Computed values

Task: estimate the r²SCAN+rVV10 result for a CoAl (100) [Pm-3m]/BiOI (001) [P4/nmm] stack (remark: this method failed a lab check: work of separation).
Answer: separation work 1.36 J m⁻²

Q: What does HSEsol give for FeGaGe in F-43m (remark: doubtful: a missing or small moment may come from starting with too little spin, or none)?
A: The lowest optical phonon frequency at Γ (imaginary shown as negative) is 195.9 cm-1.

Task: estimate the optB88-vdW result for orthorhombic TiPdGe in Pnma (remark: doubtful: the average over energy may be far from the value at the Fermi level itself, and can even change the other way).
Answer: density of states within about 0.4 eV of the Fermi energy 0.489 states/eV per atom

Task: estimate the r2SCAN meta-GGA result for monoclinic Ba2AlF7 in C2/c.
Answer: strongest IR peak position 617 cm-1, intensity of the strongest IR band 465 km/mol, total IR intensity 2603 km/mol and highest LO frequency of the IR-active modes 756 cm-1

Q: What does r2SCAN meta-GGA give for trigonal YMgPt2Ga2 in P-3m1?
A: The mean atomic volume is 18 A^3/atom.

Q: What does OFR2 give for cubic WIrTiAl in F-43m?
A: The density of states within about 0.2 eV of the Fermi energy is 0.933 states/eV per atom, the average Fermi velocity is 3.242 10⁵ m/s, the spin polarization near E_F is -17.55 % and the largest on-site spin moment is 0.789 Bohr magnetons.

Q: What does r2SCAN meta-GGA give for cubic BeCo2O4 in Fd-3m?
A: The mean atomic volume is 8 A^3/atom.

Task: estimate the r²SCAN+rVV10 result for SrLa2Se4 in I-42d (at 300 K).
Answer: phonon thermal conductivity 1.8 W/mK, lattice thermal conductivity without isotope scattering 1.8 W/mK, lattice thermal conductivity including grain-boundary scattering (100 nm grains) 1.5 W/mK, lattice thermal diffusivity α_L 1.2 mm²/s, isochoric heat capacity Cv 1.48 MJ/(m³ K) and heat-capacity-weighted anharmonic linewidth (% of frequency) 1.3

Q: What does r²SCAN+U+rVV10 give for Cu2FeI4 in I-42m?
A: The electron mass m* in the basal (ab) plane is 20 mₑ and the electron effective mass along the c axis is 6.7 mₑ.

Task: estimate the r2SCAN meta-GGA result for Si substituting for B in BaB2VO6 in R-3 (1 in 8) (remark: doubtful: the run may have ended in a false, metastable or unconverged electronic or spin state).
Answer: largest on-site spin moment 1.365 Bohr magnetons

Task: estimate the r2SCAN meta-GGA result for Na3Cr3TaSe8 in R-3m.
Answer: current spin polarization 100 %

Task: estimate the HSE06 hybrid DFT result for monoclinic RbKRuO4 in P21/m.
Answer: calculated VBM–CBM gap 2.7 eV

Task: estimate the r²SCAN with HSE06 band edges result for Al on the Zr site in orthorhombic Pb3ZrTi2O9 in Pmm2 (remark: further charges may be stable).
Answer: FWHM at 300 K of the luminescence from electron capture by a centre of charge 0 0.61 eV

Task: estimate the HISS result for orthorhombic Fe3PtB2 in Fmm2.
Answer: density of states within about 0.2 eV of the Fermi energy 0.293 states/eV per atom, spin polarization near E_F -25.42 % and largest on-site spin moment 3.231 Bohr magnetons

Q: What does r2SCAN meta-GGA give for Sc2GeSe in R-3m?
A: The crystallographic density D_x is 4.80 g/cm³, the decomposition energy ΔE_d (compound minus competing phases) is 2 meV/atom, the cohesive energy (E_coh) is 5.04 eV atom⁻¹ and the electronic density of states at the Fermi level N(E_F) is 0.15 per eV per atom.

Task: estimate the r2SCAN meta-GGA result for Ca2NiIr4P3 in P-4m2.
Answer: slope of ln(magnetic moment) vs. ln(volume) 2.12 and bulk modulus 183 GPa

Q: What does r2SCAN meta-GGA give for CaBi4Ti4O15 in Cmc21?
A: The E above hull is 0.0 meV/atom, the cohesive energy (E_coh) is 5.56 eV atom⁻¹, the crystallographic density D_x is 7.19 g/cm³ and the E_form (SOC) is -2.454 eV atom⁻¹.

Task: estimate the r2SCAN meta-GGA result for tetragonal NiPd5Pt2 in I4/mmm.
Answer: shortest Ni–Pd bond length 2.70 Å, distance between nearest palladium atoms 2.70 Å and distance between nearest platinum atoms 2.74 Å

Q: What does r2SCAN meta-GGA give for Ag on the Cu site in tetragonal Pd2Cu in I4/mmm (sublattice concentration 1/9)?
A: The length of lattice vector a is 2.734 Å, the cell length c is 11.27 Å, the average nearest-neighbor distance at the 12-coordinate dopant site is 2.706 Å and the relative change in mean atomic volume is 1.610 %.

Task: estimate the r²SCAN with HSE06 band edges result for Mg on the Al site in cubic ordered In0.75Al0.25P in P-43m (defect formation energy minimized over growth conditions).
Answer: formation energy (charge 0, Fermi level at VBM) 1.23 eV and formation energy (charge -1, Fermi level at VBM) 1.31 eV

Q: What does r2SCAN meta-GGA give for orthorhombic LaNi5Ge2 in Immm?
A: The mean atomic volume is 15 A^3/atom.

Task: estimate the r²SCAN+U+rVV10 result for Ba2CoBr6 in P21/c.
Answer: mean atomic volume 31 A^3/atom

Task: estimate the WC result for rhombohedral KNa2Cu3P2 in R-3m (remark: doubtful: it includes the strain energy of another functional's geometry).
Answer: E_f -0.3 eV atom⁻¹

Q: What does r2SCAN meta-GGA give for trigonal Ti3TaMn8 in P3m1?
A: The bulk modulus B_0 is 92 GPa.

Task: estimate the r2SCAN meta-GGA result for the (001) surface of CaTe2O5 in P21/c.
Answer: surface energy γ 0.5 J m⁻²

Q: What does r²SCAN with spin–orbit coupling give for tetragonal CdGeN2 in I-42d (remark: The undoped crystal's own electrons and holes change the coefficient by 10 μV/K or more up to 10¹⁸ per cm³ at 900 K, and the second set's often at heavier doping and lower temperature too. Those values hang on the gap, and on giving electrons and holes the same relaxation time. r2SCAN usually makes a gap too narrow. HSE06 gives these bands a gap of 2.03 eV)?
A: The undoped thermopower at 900 K with ∇T along a is -510 uV/K and the undoped c-axis Seebeck coefficient at 900 K is -581 uV/K.

Q: What does r2SCAN meta-GGA give for monoclinic Na2ZnBe2O4 in C2/m?
A: The E above hull is 64 meV/atom, the cohesive energy (E_coh) is 4.63 eV atom⁻¹ and the crystallographic density D_x is 3.61 g/cm³.

Task: estimate the r²SCAN+rVV10 with HSE06 band edges result for TaON (100) [P21/c] covered by NbPd3 (101) [I4/mmm] (remark: this method failed a lab check: a barrier's change between two metals on one substrate).
Answer: electron barrier height 0.292 eV and hole barrier height 2.79 eV

Task: estimate the r²SCAN+rVV10 result for rhombohedral NaNpSe2 in R-3m.
Answer: sodium electric field gradient (V_zz) -0.032 ×10²¹ V/m², Na quadrupolar asymmetry parameter η_Q 0.30, size of the Na NMR quadrupolar coupling C_Q 0.079 MHz, highest Na NQR frequency 0.040 MHz, selenium electric field gradient (V_zz) -0.50 ×10²¹ V/m² and Se quadrupolar asymmetry parameter η_Q 0.06

Q: What does r2SCAN meta-GGA give for cubic Ti6Pd7Al16 in Fm-3m?
A: The bulk modulus B_0 is 136 GPa.

Q: What does G0W0@r²SCAN give for ZnNiRuO4 in Imma (start: r²SCAN)?
A: The minimum spin-conserving direct band gap (r2SCAN+G0W0) is 1.15 eV, the exchange splitting of the conduction band minimum from G0W0 on top of r2SCAN is 1.42 eV and the VBM spin splitting from G0W0 with an r2SCAN starting point is 0.46 eV.

Task: estimate the r2SCAN meta-GGA result for monoclinic Ca8AuIn2 in C2/m.
Answer: elastic modulus c11 43.0 GPa, elastic modulus c12 18.2 GPa, elastic modulus c13 17.5 GPa, elastic modulus c22 56.4 GPa, elastic modulus c23 20.3 GPa and elastic modulus c33 47.0 GPa